1. layered perovskite Ca$_{2}$Nb$_{2}$O$_{7}$ (P2$_{1}$): r2SCAN largest Pockels coefficient 18.0 pm/V, largest n3r 174 pm/V, largest n3r over the permittivity along the field 5.17 pm/V
2. Sr6Y2Al4O15 (C2): r2SCAN largest Pockels coefficient 1.94 pm/V, largest n3r 11.3 pm/V, largest n3r over the permittivity along the field 0.53 pm/V
3. In2 Se1 Te2 (Cc): r²SCAN and r²SCAN+rVV10 largest Pockels coefficient 16.1 pm/V, largest n3r 377 pm/V, largest n3r over the permittivity along the field 25.5 pm/V
4. Ga4 O7 Sn1 (Pmn2$_{1}$): r2SCAN largest Pockels coefficient 2.59 pm/V, largest n3r 17.0 pm/V, largest n3r over the permittivity along the field 1.97 pm/V
5. LiNbO3-type MgSnO$_{3}$: r2SCAN largest Pockels coefficient 2.38 pm/V, largest n3r 17.3 pm/V, largest n3r over the permittivity along the field 1.42 pm/V
6. In4SnS8 (R3m): r2SCAN largest Pockels coefficient 4.59 pm/V, largest n3r 78.9 pm/V, largest n3r over the permittivity along the field 5.90 pm/V
7. SrAl12O19 (P63mc): r2SCAN largest Pockels coefficient 1.23 pm/V, largest n3r 6.61 pm/V, largest n3r over the permittivity along the field 0.53 pm/V
8. TlVO2(SO4)·3H2O (P21): r2SCAN largest Pockels coefficient 7.89 pm/V, largest n3r 41.0 pm/V, largest n3r over the permittivity along the field 4.64 pm/V
9. Ca2 O5 W1 (C2): r2SCAN largest Pockels coefficient 2.59 pm/V, largest n3r 16.1 pm/V, largest n3r over the permittivity along the field 1.91 pm/V
10. MgHgSe2 (Pmn21): r²SCAN and r²SCAN+rVV10 largest Pockels coefficient 9.89 pm/V, largest n3r 166 pm/V, largest n3r over the permittivity along the field 13.0 pm/V
11. Ge1 Hg2 Se4 (I-4): r²SCAN and r²SCAN+rVV10 largest Pockels coefficient 11.0 pm/V, largest n3r 329 pm/V, largest n3r over the permittivity along the field 16.9 pm/V
12. CdMoTeO6 (P-421m): r²SCAN and r²SCAN+rVV10 largest Pockels coefficient 4.87 pm/V, largest n3r 44.6 pm/V, largest n3r over the permittivity along the field 2.91 pm/V
13. CuCNH2S2 (P212121): r2SCAN largest Pockels coefficient 1.26 pm/V, largest n3r 13.0 pm/V, largest n3r over the permittivity along the field 1.76 pm/V
14. Ca1 Hf2 O6 Sr1 (Pmc2$_{1}$): r2SCAN largest Pockels coefficient 0.91 pm/V, largest n3r 7.51 pm/V, largest n3r over the permittivity along the field 0.23 pm/V
15. F2 O1 Te1 (P2$_{1}$): r²SCAN and r²SCAN+rVV10 largest Pockels coefficient 12.7 pm/V, largest n3r 71.5 pm/V, largest n3r over the permittivity along the field 5.06 pm/V
16. K4BaSi3O9 (Ama2): r2SCAN largest Pockels coefficient 1.04 pm/V, largest n3r 4.28 pm/V, largest n3r over the permittivity along the field 0.57 pm/V
17. In2AlAsSe3 (Cm): r²SCAN and r²SCAN+rVV10 largest Pockels coefficient 6.36 pm/V, largest n3r 127 pm/V, largest n3r over the permittivity along the field 11.0 pm/V
18. O24 P6 Sb1 Ta3 (R3): r2SCAN largest Pockels coefficient 2.45 pm/V, largest n3r 13.7 pm/V, largest n3r over the permittivity along the field 1.28 pm/V
19. La1 O19 Ta7 (P-6c2): r2SCAN largest Pockels coefficient 0.39 pm/V, largest n3r 4.40 pm/V, largest n3r over the permittivity along the field 0.13 pm/V
20. BiScIn2O6 (R3): r2SCAN largest Pockels coefficient 2.37 pm/V, largest n3r 27.8 pm/V, largest n3r over the permittivity along the field 1.15 pm/V
21. Hf1 O8 Zr3 (I-42m): r2SCAN largest Pockels coefficient 0.50 pm/V, largest n3r 5.43 pm/V, largest n3r over the permittivity along the field 0.20 pm/V
22. AgAlSeS (I212121): r2SCAN largest Pockels coefficient 2.14 pm/V, largest n3r 29.1 pm/V, largest n3r over the permittivity along the field 3.58 pm/V
23. HgCd3S4 (P-43m): r²SCAN and r²SCAN+rVV10 largest Pockels coefficient 6.76 pm/V, largest n3r 106 pm/V, largest n3r over the permittivity along the field 9.26 pm/V, refractive index 2.501
24. Ag1 Al2 Cu1 Te4 (I-42m): r²SCAN and r²SCAN+rVV10 largest Pockels coefficient 2.70 pm/V, largest n3r 63.1 pm/V, largest n3r over the permittivity along the field 6.39 pm/V